- Mg8ZnGa2 (C2/m): DFT (r2SCAN) energy above hull 33 meV/atom, cohesive energy 1.97 eV/atom, states at Fermi level 0.32 per eV per atom, unenhanced Sommerfeld coefficient 8.2 mJ/(mol K²), density 2.98 g/cm³
- K2NaRuO5 (No. 144): a learned potential, harmonic, on a structure that the potential relaxed and DFT didn't ratio of the lowest phonon gap's upper edge to its lower (1 if there is no gap) by a learned potential 1.1, zero-point energy by a learned potential 55.9 meV per atom, vibrational entropy at 298 K by a learned potential 233.1 J/(mol K)